* cubic Y$_{2}$Pt$_{2}$S$_{7}$ (space group Fd$\bar{3}$m): DFT-r2SCAN bulk over shear modulus 2.14, longitudinal sound speed 5.50 km/s, transverse sound speed 2.95 km/s, mean sound speed 3.29 km/s, Debye temperature 358 K, minimum lattice thermal conductivity 0.85 W/(m K)
* orthorhombic CuMgPdO$_{4}$ (space group Imma): DFT-r2SCAN bulk over shear modulus 3.22, longitudinal sound speed 6.32 km/s, transverse sound speed 2.96 km/s, mean sound speed 3.34 km/s, Debye temperature 446 K, minimum lattice thermal conductivity 1.4 W/(m K)
* orthorhombic MoRh$_{2}$Pt (space group Amm2): DFT-r2SCAN (remark: metallic, and in good metals electrons carry most of the heat) bulk over shear modulus 2.52, longitudinal sound speed 5.59 km/s, transverse sound speed 2.85 km/s, mean sound speed 3.19 km/s, Debye temperature 390 K, minimum lattice thermal conductivity 1.1 W/(m K)
* monoclinic FeTaO$_{4}$ (space group P2/c): r2SCAN+U bulk over shear modulus 2.36, longitudinal sound speed 6.58 km/s, transverse sound speed 3.43 km/s, mean sound speed 3.83 km/s, Debye temperature 514 K, minimum lattice thermal conductivity 1.5 W/(m K)
* cubic Co$_{2}$AuS$_{4}$ (space group Fd$\bar{3}$m): DFT-r2SCAN (remark: metallic, and in good metals electrons carry most of the heat) bulk over shear modulus 3.26, longitudinal sound speed 5.15 km/s, transverse sound speed 2.40 km/s, mean sound speed 2.71 km/s, Debye temperature 319 K, minimum lattice thermal conductivity 0.87 W/(m K)
* orthorhombic La$_{5}$RuSi$_{2}$ (space group Pbam): DFT-r2SCAN (remark: metallic, and in good metals electrons carry most of the heat) bulk over shear modulus 2.14, longitudinal sound speed 3.74 km/s, transverse sound speed 2.01 km/s, mean sound speed 2.24 km/s, Debye temperature 219 K, minimum lattice thermal conductivity 0.46 W/(m K)
* orthorhombic Rh$_{6}$CuIn$_{5}$ (space group Cmmm): DFT-r2SCAN (remark: metallic, and in good metals electrons carry most of the heat) bulk over shear modulus 2.34, longitudinal sound speed 5.01 km/s, transverse sound speed 2.61 km/s, mean sound speed 2.92 km/s, Debye temperature 346 K, minimum lattice thermal conductivity 0.90 W/(m K)
* monoclinic La$_{2}$YIn$_{3}$Te$_{6}$ (space group C2/m): r2SCAN+rVV10 bulk over shear modulus 1.65, longitudinal sound speed 3.13 km/s, transverse sound speed 1.81 km/s, mean sound speed 2.01 km/s, Debye temperature 183 K, minimum lattice thermal conductivity 0.35 W/(m K)
* Cr5(PO4)4 (space group P-1): r2SCAN+U bulk over shear modulus 1.88, longitudinal sound speed 6.58 km/s, transverse sound speed 3.67 km/s, mean sound speed 4.09 km/s, Debye temperature 532 K, minimum lattice thermal conductivity 1.5 W/(m K)
* ScHf2 (space group C2/c): DFT-r2SCAN (remark: metallic, and in good metals electrons carry most of the heat) bulk over shear modulus 1.58, longitudinal sound speed 4.13 km/s, transverse sound speed 2.42 km/s, mean sound speed 2.68 km/s, Debye temperature 282 K, minimum lattice thermal conductivity 0.62 W/(m K)
* monoclinic AgCdGaTe$_{3}$ (space group Cm): r2SCAN+rVV10 bulk over shear modulus 3.07, longitudinal sound speed 3.35 km/s, transverse sound speed 1.60 km/s, mean sound speed 1.80 km/s, Debye temperature 169 K, minimum lattice thermal conductivity 0.36 W/(m K)
* CoRhZnGe (space group F-43m): DFT-r2SCAN (remark: metallic, and in good metals electrons carry most of the heat) bulk over shear modulus 2.91, longitudinal sound speed 5.24 km/s, transverse sound speed 2.54 km/s, mean sound speed 2.86 km/s, Debye temperature 365 K, minimum lattice thermal conductivity 1.1 W/(m K)